{"compound": "As3Ca5F", "space_group": "I4/mcm", "system": "positive charge carriers (holes)", "method": "r2SCAN+SOC", "thermoelectric power (TEP) at 600 K with doping of 1e+18 per cubic centimetre [μV/K]": 538, "thermoelectric power (TEP) at 600 K with doping of 1e+19 per cubic centimetre [μV/K]": 344, "thermoelectric power (TEP) at 600 K with doping of 1e+20 per cubic centimetre [μV/K]": 181, "thermoelectric power (TEP) at 600 K with doping of 1e+21 per cubic centimetre [μV/K]": 67}
{"compound": "Al2Te5", "space_group": "C2/m", "system": "holes", "method": "HSE06+SOC", "thermoelectric power (TEP) at 600 K with doping of 1e+18 per cubic centimetre [μV/K]": 632, "thermoelectric power (TEP) at 600 K with doping of 1e+19 per cubic centimetre [μV/K]": 434, "thermoelectric power (TEP) at 600 K with doping of 1e+20 per cubic centimetre [μV/K]": 247, "thermoelectric power (TEP) at 600 K with doping of 1e+21 per cubic centimetre [μV/K]": 94}
{"compound": "In2O5Sr2", "space_group": "C2/m", "system": "n-type carriers", "method": "HSE06+SOC", "thermoelectric power (TEP) at 600 K with doping of 1e+18 per cubic centimetre [μV/K]": -427, "thermoelectric power (TEP) at 600 K with doping of 1e+19 per cubic centimetre [μV/K]": -235, "thermoelectric power (TEP) at 600 K with doping of 1e+20 per cubic centimetre [μV/K]": -83}
{"compound": "AsIn3Se2Te", "space_group": "Cm", "system": "positive charge carriers (holes)", "method": "HSE06+SOC", "thermoelectric power (TEP) at 600 K with doping of 1e+18 per cubic centimetre [μV/K]": 608, "thermoelectric power (TEP) at 600 K with doping of 1e+19 per cubic centimetre [μV/K]": 411, "thermoelectric power (TEP) at 600 K with doping of 1e+20 per cubic centimetre [μV/K]": 221, "thermoelectric power (TEP) at 600 K with doping of 1e+21 per cubic centimetre [μV/K]": 56}
{"compound": "bismuth orthosilicate (Bi4Si3O12)", "space_group": "I-43d", "system": "positive charge carriers (holes)", "method": "HSE06+SOC", "thermoelectric power (TEP) at 600 K with doping of 1e+18 per cubic centimetre [μV/K]": 692, "thermoelectric power (TEP) at 600 K with doping of 1e+19 per cubic centimetre [μV/K]": 494, "thermoelectric power (TEP) at 600 K with doping of 1e+20 per cubic centimetre [μV/K]": 298, "thermoelectric power (TEP) at 600 K with doping of 1e+21 per cubic centimetre [μV/K]": 118}
{"compound": "Ba2BiInSe5", "space_group": "Cmc21", "system": "n-type carriers", "method": "HSE06+SOC", "thermoelectric power (TEP) at 600 K with doping of 1e+18 per cubic centimetre [μV/K]": -592, "thermoelectric power (TEP) at 600 K with doping of 1e+19 per cubic centimetre [μV/K]": -394, "thermoelectric power (TEP) at 600 K with doping of 1e+20 per cubic centimetre [μV/K]": -200, "thermoelectric power (TEP) at 600 K with doping of 1e+21 per cubic centimetre [μV/K]": -40}
{"compound": "cesium tetrahydroaluminate (CsAlH4)", "space_group": "Pnma", "system": "n-type carriers", "method": "HSE06+SOC", "thermoelectric power (TEP) at 600 K with doping of 1e+18 per cubic centimetre [μV/K]": -727, "thermoelectric power (TEP) at 600 K with doping of 1e+19 per cubic centimetre [μV/K]": -528, "thermoelectric power (TEP) at 600 K with doping of 1e+20 per cubic centimetre [μV/K]": -331, "thermoelectric power (TEP) at 600 K with doping of 1e+21 per cubic centimetre [μV/K]": -139}
{"compound": "ordered Cd0.5Zn0.5GeAs2", "space_group": "I-4", "system": "n-type carriers", "method": "HSE06+SOC", "thermoelectric power (TEP) at 600 K with doping of 1e+18 per cubic centimetre [μV/K]": -220, "thermoelectric power (TEP) at 600 K with doping of 1e+19 per cubic centimetre [μV/K]": -92}